{"compound": "Pnnm FeAs2(010) on I41/amd ScVO4(101)", "method": "r²SCAN+rVV10 with HSE06 band edges", "hole barrier from FeAs2 into ScVO4 [eV]": 3.02, "electron barrier from ScVO4 into FeAs2 [eV]": 0.207}
{"compound": "CsRbFeI4", "space_group": "P-1", "method": "r²SCAN+U+rVV10", "Curie-Weiss temperature θ_CW [K]": -8.0}
{"compound": "La6CoRh2Pd", "space_group": "R3", "method": "DFT (r2SCAN)", "CIE 1976 lightness": 77, "a* (CIELAB colour)": 0.00, "color parameter b*": 1, "C*": 1}
{"compound": "KPd2Se3", "space_group": "R-3m", "method": "r²SCAN+rVV10 shifted to the HSE06 gap", "refractive index perpendicular to the c axis at 589 nm": 3.92, "index of refraction along c at a wavelength of 589 nm": 3.05}
{"compound": "wurtzite GaN", "space_group": "P63mc", "system": "In on Ga's site next to Mg on Ga's site", "method": "hybrid DFT (HSE06)", "pair binding energy ((In_Ga–Mg_Ga) (q = -1) from In_Ga (q = 0) + Mg_Ga (q = -1), > 0 is attractive) [eV]": -0.02}
{"compound": "BaCaW2O8", "space_group": "I-4", "method": "WC", "remark": "doubtful", "orientationally averaged effective hole mass (harmonic average) [m_e]": 2.342}
{"compound": "LiPtH2F8", "space_group": "P-1", "method": "r²SCAN+rVV10", "300 K effective density of valence-band states N_V [per cm³]": 2.2e+21, "VB1–VB2 splitting in the spin channel of the VBM [eV]": 0.25, "ΔE to VB top of opposite spin [eV]": 0.16}
{"compound": "NbMoNi14", "space_group": "P4/mmm", "method": "DFT (r2SCAN)", "mean net atomic charge of Nb from Bader analysis [e]": 1.29, "mean net atomic charge of Mo from Bader analysis [e]": 0.79, "mean net atomic charge of Ni from Bader analysis [e]": -0.15}
{"compound": "ZnO (zinc oxide)", "space_group": "P4_2/mnm", "system": "temperature: 300", "lab value": "ZnO (P63mc): thermal conductivity = 54 W/(m K) (single crystal, along c, 300 K); ZnO (wurtzite, P63mc): thermal conductivity = 60 W/(m K) (in the basal plane)", "method": "Boltzmann equation in PET-MAD, on a structure that the potential relaxed and DFT didn't", "ratio of coherences' conductivity κ_C to total lattice thermal conductivity at 300 K (Boltzmann equation, machine-learned force field) [%]": 0.68, "four-phonon scattering fraction for heat-carrying phonons at 300 K (BTE, MLIP) [%]": 10.9, "phonon mean free path at 50% cumulative lattice thermal conductivity at 300 K (BTE, machine-learning potential) [nm]": 107.2, "phonon thermal conductivity along a at 300 K from the BTE with MLIP force constants [W m⁻¹ K⁻¹]": 26.25, "phononic thermal conductivity κ_ph parallel to the crystallographic b axis at 300 K from the BTE with a machine learning potential (MLP) [W m⁻¹ K⁻¹]": 26.25, "κ_ph ∥ c (300 K, BTE, ML potential) [W m⁻¹ K⁻¹]": 33.49}
{"compound": "YNi2Si2", "space_group": "P4/nmm", "method": "DFT (r2SCAN)", "theoretical band-gap energy [eV]": 0.0}
{"compound": "AgBSe2", "space_group": "I-42d", "method": "r²SCANh", "total magnetic moment per atom [μB/atom]": 0.0}
{"compound": "Ta5Ni4P4", "space_group": "I4/m", "method": "DFT (r2SCAN)", "mean net atomic charge of Ta from Bader analysis [e]": 1.12, "mean net atomic charge of Ni from Bader analysis [e]": -0.12, "mean net atomic charge of P from Bader analysis [e]": -1.27}
{"compound": "Sc3AsTe3", "space_group": "P6_3/m", "system": "(10-10) slab, terminated by Te over Sc", "method": "r²SCAN+rVV10", "direction-averaged surface stress (tensile positive) [N/m]": 0.4}
{"compound": "Ca2GaRuO6", "space_group": "P2_1/c", "system": "300 K", "method": "DFT (r2SCAN)", "κ_lat (a axis) [W m⁻¹ K⁻¹]": 6.7, "lattice thermal conductivity along the b axis [W m⁻¹ K⁻¹]": 6.5, "κ_L,c [W m⁻¹ K⁻¹]": 7.3}
{"compound": "K5Sc6Zr12O12N12", "space_group": "C2/m", "method": "DFT (r2SCAN)", "total magnetic moment per atom [μB/atom]": 0.0}
{"compound": "HP2-SiS2", "space_group": "P21/c", "method": "DFT (r2SCAN)", "dimensionless Fröhlich coupling strength for electrons": 1.17, "electron polaron binding energy [meV]": 66, "mean polar LO phonon energy [meV]": 57}